Computed values

| crystal | space group | method | result |
|---|---|---|---|
| trigonal AlInCu2O4 | P-3m1, trigonal | RPBE | volume of the conventional unit cell 100.2 Å³; number of formula units Z 1; volume per atom 12.53 Å³ |
| rhombohedral CuCo3WTa | R3m, rhombohedral | EAM (force field) | volume of the conventional unit cell (hexagonal axes) 234.0 Å³; number of formula units Z 3 |